Calculated properties

Mg2RuIn3 [R-3m] by r2SCAN => unit cell volume (hexagonal axes, Z = 3) 377.6 Å³, volume per atom 20.98 Å³
TaRuO<sub>5</sub> [Cc] by HSE06 => unit cell volume 317.2 Å³, number of formula units Z 4
LiGe [I4<sub>1</sub>/amd] by r2SCAN => unit cell volume (24 atoms) 376.6 Å³
antiperovskite SnSr<sub>3</sub>O by PBEsol0 => unit cell volume (5 atoms) 132.0 Å³
HgMgO<sub>2</sub> [P3m1] by MACE-MPA-0 (machine-learned potential) => unit cell volume 60.19 Å³, number of formula units Z 1, volume per atom 15.05 Å³
Mo<sub>2</sub>Hf<sub>2</sub>C<sub>3</sub> [I4/mmm] by r2SCAN => unit cell volume 176.1 Å³, number of formula units Z 2, volume per atom 12.58 Å³
rock-salt tantalum carbide [Fm-3m] by r2SCAN+rVV10 => unit cell volume (Z = 4) 88.40 Å³
NbAgNa<sub>2</sub>Se<sub>4</sub> [C2] by r2SCAN+rVV10 => unit cell volume (Z = 4) 759.4 Å³, volume per atom 23.73 Å³